First-principles data

r2SCAN meta-GGA predicts that orthorhombic Li$_{2}$Si$_{2}$O$_{5}$ [Ccc2, no. 37] has a magnetization M of 0.00 μ_B/atom.

r2SCAN meta-GGA gives cubic Tb$_{6}$ScMg$_{22}$ [Fm$\bar{3}$m, no. 225] (remark: 4f moments left out) a magnetization M of 0.00 μ_B/atom.

HSE06 hybrid DFT predicts that rock-salt ThC [Fm-3m] has a magnetization M of 0.00 μ_B/atom.

r2SCAN meta-GGA predicts that Ba2La3AsSe2S2 [I4/mmm] has a magnetization M of 0.00 μ_B/atom.